## Sr4Se3 in R-3m
r2SCAN results
net moment: 0.00 μB/formula unit

## Pd3MnS4 in P4_2/m
r2SCAN results
remark: another spin order may be lower
net moment: 4.44 μB/formula unit

## NaCo2(SeO4)2(OH)·H2O in Cm
r2SCAN+U results
net moment: 0.00 μB/formula unit

## MnFe3CoB5 in P2_1/m
r2SCAN results
net moment: 0.2 μB/formula unit

## MgCu2ZnO4 in C2
r2SCAN-L results
remark: doubtful; another spin order may be lower
net moment: 1.22 μB/formula unit

## La3Pd2Sn3 in Cmcm
r2SCAN results
net moment: 0.00 μB/formula unit

## WO3 in Cc
PBE0 results
net moment: 0.00 μB/formula unit

## Mg2LaSmCu4 in P-6m2
LDA results
remark: another spin order may be lower
net moment: 5.94 μB/formula unit